Calculated properties

- HfIn4Mg2 (#65): DFT-r2SCAN absorption of a small sphere in water (400 to 700 nm) 14 μm²/μm³, absorption of a small sphere in water (700 to 1350 nm) 4.2 μm²/μm³